Simulation summary

Task: estimate the HSE06 with spin–orbit coupling result for hole carriers in magnesium metaniobate (C2/m, No. 12).
Answer: S (300 K, doping 1e+18 cm⁻³) 742 uV/K, S (300 K, doping 1e+19 cm⁻³) 544 uV/K, S (300 K, doping 1e+20 cm⁻³) 347 uV/K and S (300 K, doping 1e+21 cm⁻³) 163 uV/K

Q: What does HSE06 with spin–orbit coupling give for electron carriers in MgZnTe$_{2}$ (Pmn2$_{1}$, No. 31)?
A: The S (300 K, doping 1e+18 cm⁻³) is -256 uV/K, the S (300 K, doping 1e+19 cm⁻³) is -97 uV/K and the S (300 K, doping 1e+20 cm⁻³) is -35 uV/K.

Task: estimate the r2SCAN with spin–orbit coupling result for electrons in Ba7SrTi8O24 (I4mm).
Answer: S (300 K, doping 1e+18 cm⁻³) -533 uV/K, S (300 K, doping 1e+19 cm⁻³) -337 uV/K, S (300 K, doping 1e+20 cm⁻³) -159 uV/K and S (300 K, doping 1e+21 cm⁻³) -35 uV/K

Q: What does HSE06 with spin–orbit coupling give for electron carriers in magnesium thioindate (Fd$\bar{3}$m, No. 227)?
A: The S (300 K, doping 1e+18 cm⁻³) is -467 uV/K, the S (300 K, doping 1e+19 cm⁻³) is -273 uV/K, the S (300 K, doping 1e+20 cm⁻³) is -105 uV/K and the S (300 K, doping 1e+21 cm⁻³) is -28 uV/K.

Task: estimate the r2SCAN with spin–orbit coupling result for electron carriers in PtGeSe (Pca2$_{1}$, No. 29) (remark: The undoped crystal's own electrons and holes change the coefficient by 10 μV/K or more up to 10¹⁸ per cm³ at 600 K and up to 10¹⁹ at 900 K, and the second set's often at heavier doping and lower temperature too. Those values hang on the gap, and on giving electrons and holes the same relaxation time. r2SCAN usually makes a gap too narrow. HSE06 gives these bands a gap of 0.86 eV).
Answer: S (300 K, doping 1e+18 cm⁻³) -363 uV/K, S (300 K, doping 1e+19 cm⁻³) -189 uV/K, S (300 K, doping 1e+20 cm⁻³) -70 uV/K and S (300 K, doping 1e+21 cm⁻³) -34 uV/K

Task: estimate the r2SCAN with spin–orbit coupling result for hole carriers in zinc metavanadate (Pbcn, No. 60).
Answer: S (300 K, doping 1e+18 cm⁻³) 785 uV/K, S (300 K, doping 1e+19 cm⁻³) 587 uV/K, S (300 K, doping 1e+20 cm⁻³) 389 uV/K and S (300 K, doping 1e+21 cm⁻³) 193 uV/K

Q: What does HSE06 with spin–orbit coupling give for hole carriers in indium(II) selenide (I4/mmm, No. 139)?
A: The S (300 K, doping 1e+18 cm⁻³) is 136 uV/K, the S (300 K, doping 1e+19 cm⁻³) is 223 uV/K, the S (300 K, doping 1e+20 cm⁻³) is 85 uV/K and the S (300 K, doping 1e+21 cm⁻³) is 34 uV/K.

Q: What does r2SCAN with spin–orbit coupling give for hole carriers in holmium oxysulfate (C2/c, No. 15)?
A: The S (300 K, doping 1e+18 cm⁻³) is 783 uV/K, the S (300 K, doping 1e+19 cm⁻³) is 585 uV/K, the S (300 K, doping 1e+20 cm⁻³) is 386 uV/K and the S (300 K, doping 1e+21 cm⁻³) is 190 uV/K.

Task: estimate the r2SCAN with spin–orbit coupling result for holes in kesterite Cu2ZnGeS4 (I-4) (remark: The undoped crystal's own electrons and holes change the coefficient by 10 μV/K or more up to 10¹⁸ per cm³ at 900 K, and the second set's often at heavier doping and lower temperature too. Those values hang on the gap, and on giving electrons and holes the same relaxation time. r2SCAN usually makes a gap too narrow. HSE06 gives these bands a gap of 1.91 eV).
Answer: S (300 K, doping 1e+18 cm⁻³) 558 uV/K, S (300 K, doping 1e+19 cm⁻³) 365 uV/K, S (300 K, doping 1e+20 cm⁻³) 200 uV/K and S (300 K, doping 1e+21 cm⁻³) 81 uV/K

Task: estimate the r2SCAN with spin–orbit coupling result for electrons in CaB2S3O13 (P21/m).
Answer: S (300 K, doping 1e+18 cm⁻³) -433 uV/K, S (300 K, doping 1e+19 cm⁻³) -240 uV/K and S (300 K, doping 1e+20 cm⁻³) -81 uV/K

Task: estimate the r2SCAN with spin–orbit coupling result for hole carriers in BaLaAuTe$_{3}$ (Cmcm, No. 63) (remark: The undoped crystal's own electrons and holes change the coefficient by 10 μV/K or more up to 10¹⁸ per cm³ at 900 K, and the second set's often at heavier doping and lower temperature too. Those values hang on the gap, and on giving electrons and holes the same relaxation time. r2SCAN usually makes a gap too narrow. HSE06 gives these bands a gap of 1.17 eV).
Answer: S (300 K, doping 1e+18 cm⁻³) 390 uV/K, S (300 K, doping 1e+19 cm⁻³) 206 uV/K, S (300 K, doping 1e+20 cm⁻³) 91 uV/K and S (300 K, doping 1e+21 cm⁻³) 27 uV/K

Task: estimate the r2SCAN with spin–orbit coupling result for holes in Sc3SnB (Pm-3m) (remark: The undoped crystal's own electrons and holes change the coefficient by 10 μV/K or more up to 10²¹ per cm³ at 300 K, up to 10²¹ at 600 K and up to 10²¹ at 900 K, and the second set's often at heavier doping and lower temperature too. Those values hang on the overlap, and on giving electrons and holes the same relaxation time. r2SCAN can close a real gap. HSE06 gives these bands no gap).
Answer: S (300 K, doping 1e+18 cm⁻³) 36 uV/K, S (300 K, doping 1e+19 cm⁻³) 37 uV/K, S (300 K, doping 1e+20 cm⁻³) 37 uV/K and S (300 K, doping 1e+21 cm⁻³) 25 uV/K

Q: What does HSE06 with spin–orbit coupling give for hole carriers in BaSr$_{3}$Ge$_{2}$ (Pmc2$_{1}$, No. 26)?
A: The S (300 K, doping 1e+18 cm⁻³) is 421 uV/K, the S (300 K, doping 1e+19 cm⁻³) is 230 uV/K and the S (300 K, doping 1e+20 cm⁻³) is 83 uV/K.

Task: estimate the r2SCAN with spin–orbit coupling result for hole carriers in Ca$_{3}$LaP$_{2}$N (Immm, No. 71) (remark: The undoped crystal's own electrons and holes change the coefficient by 10 μV/K or more up to 10¹⁸ per cm³ at 900 K, and the second set's often at heavier doping and lower temperature too. Those values hang on the gap, and on giving electrons and holes the same relaxation time. r2SCAN usually makes a gap too narrow. HSE06 gives these bands a gap of 1.41 eV).
Answer: S (300 K, doping 1e+18 cm⁻³) 557 uV/K, S (300 K, doping 1e+19 cm⁻³) 360 uV/K, S (300 K, doping 1e+20 cm⁻³) 174 uV/K and S (300 K, doping 1e+21 cm⁻³) 52 uV/K

Q: What does r2SCAN with spin–orbit coupling give for electron carriers in stannite-type Cu$_{2}$CdSnTe$_{4}$ (remark: The undoped crystal's own electrons and holes change the coefficient by 10 μV/K or more up to 10¹⁹ per cm³ at 300 K, up to 10¹⁹ at 600 K and up to 10²⁰ at 900 K, and the second set's often at heavier doping and lower temperature too. Those values hang on the gap, and on giving electrons and holes the same relaxation time. r2SCAN usually makes a gap too narrow. HSE06 gives these bands a gap of 0.51 eV)?
A: The S (300 K, doping 1e+18 cm⁻³) is -114 uV/K, the S (300 K, doping 1e+19 cm⁻³) is -155 uV/K and the S (300 K, doping 1e+20 cm⁻³) is -56 uV/K.

Task: estimate the HSE06 with spin–orbit coupling result for electron carriers in 3R-tungsten(IV) selenide.
Answer: S (300 K, doping 1e+18 cm⁻³) -488 uV/K, S (300 K, doping 1e+19 cm⁻³) -293 uV/K, S (300 K, doping 1e+20 cm⁻³) -122 uV/K and S (300 K, doping 1e+21 cm⁻³) -67 uV/K

Q: What does r2SCAN with spin–orbit coupling give for hole carriers in DyAgTe$_{2}$ (P$\bar{4}$2$_{1}$m, No. 113) (remark: The undoped crystal's own electrons and holes change the coefficient by 10 μV/K or more up to 10¹⁸ per cm³ at 900 K, and the second set's often at heavier doping and lower temperature too. Those values hang on the gap, and on giving electrons and holes the same relaxation time. r2SCAN usually makes a gap too narrow. In the DFT code and without spin-orbit coupling, HSE06 gives these bands a gap of 1.42 eV)?
A: The S (300 K, doping 1e+18 cm⁻³) is 398 uV/K, the S (300 K, doping 1e+19 cm⁻³) is 225 uV/K, the S (300 K, doping 1e+20 cm⁻³) is 102 uV/K and the S (300 K, doping 1e+21 cm⁻³) is 37 uV/K.

Q: What does r2SCAN with spin–orbit coupling give for holes in ZnInAlTe3Se (P1)?
A: The S (300 K, doping 1e+18 cm⁻³) is 405 uV/K, the S (300 K, doping 1e+19 cm⁻³) is 219 uV/K, the S (300 K, doping 1e+20 cm⁻³) is 98 uV/K and the S (300 K, doping 1e+21 cm⁻³) is 56 uV/K.

Task: estimate the HSE06 with spin–orbit coupling result for holes in La3Ga2AlO9 (P-3m1).
Answer: S (300 K, doping 1e+18 cm⁻³) 726 uV/K, S (300 K, doping 1e+19 cm⁻³) 528 uV/K, S (300 K, doping 1e+20 cm⁻³) 334 uV/K and S (300 K, doping 1e+21 cm⁻³) 161 uV/K

Q: What does r2SCAN with spin–orbit coupling give for hole carriers in Lu$_{6}$WO$_{12}$ (R$\bar{3}$, No. 148) (remark: The holes are so heavy that they may hop rather than move in bands, which the calculation assumes)?
A: The S (300 K, doping 1e+18 cm⁻³) is 754 uV/K, the S (300 K, doping 1e+19 cm⁻³) is 555 uV/K, the S (300 K, doping 1e+20 cm⁻³) is 358 uV/K and the S (300 K, doping 1e+21 cm⁻³) is 164 uV/K.

Q: What does r2SCAN with spin–orbit coupling give for hole carriers in CsGaHP$_{3}$O$_{10}$ (C2, No. 5) (remark: The holes are so heavy that they may hop rather than move in bands, which the calculation assumes)?
A: The S (300 K, doping 1e+18 cm⁻³) is 778 uV/K, the S (300 K, doping 1e+19 cm⁻³) is 580 uV/K, the S (300 K, doping 1e+20 cm⁻³) is 382 uV/K and the S (300 K, doping 1e+21 cm⁻³) is 182 uV/K.

Q: What does HSE06 with spin–orbit coupling give for electron carriers in sulvanite-type copper tantalum selenide (P$\bar{4}$3m, No. 215)?
A: The S (300 K, doping 1e+18 cm⁻³) is -630 uV/K, the S (300 K, doping 1e+19 cm⁻³) is -432 uV/K, the S (300 K, doping 1e+20 cm⁻³) is -237 uV/K and the S (300 K, doping 1e+21 cm⁻³) is -74 uV/K.

Task: estimate the r2SCAN with spin–orbit coupling result for hole carriers in Mg$_{3}$(BO$_{3}$)F$_{3}$ (P6$_{3}$/m, No. 176) (remark: The holes are so heavy that they may hop rather than move in bands, which the calculation assumes).
Answer: S (300 K, doping 1e+18 cm⁻³) 875 uV/K, S (300 K, doping 1e+19 cm⁻³) 677 uV/K, S (300 K, doping 1e+20 cm⁻³) 479 uV/K and S (300 K, doping 1e+21 cm⁻³) 278 uV/K

Task: estimate the r2SCAN with spin–orbit coupling result for hole carriers in CaCuScSe$_{3}$ (P2$_{1}$/m, No. 11) (remark: The undoped crystal's own electrons and holes change the coefficient by 10 μV/K or more up to 10¹⁸ per cm³ at 600 K and up to 10¹⁹ at 900 K, and the second set's often at heavier doping and lower temperature too. Those values, of which some even have their sign reversed, hang on the gap, and on giving electrons and holes the same relaxation time. r2SCAN usually makes a gap too narrow. HSE06 gives these bands a gap of 1.21 eV).
Answer: S (300 K, doping 1e+18 cm⁻³) 571 uV/K, S (300 K, doping 1e+19 cm⁻³) 374 uV/K, S (300 K, doping 1e+20 cm⁻³) 188 uV/K and S (300 K, doping 1e+21 cm⁻³) 24 uV/K